DFT results

crystal  space group  system  functional  remark  E − E(Pm order, 67% unlike pairs) [meV per atom]
GeBiSbSe4  Pm  Pm order with 56% unlike pairs  r²SCAN  doubtful: it includes the strain energy of another functional's geometry  -2.915